orthorhombic Ag₂CdFe₂S₅ in Cmc2₁, no. 36 / DFT (r2SCAN) / total spin moment: 0.00 μB per formula unit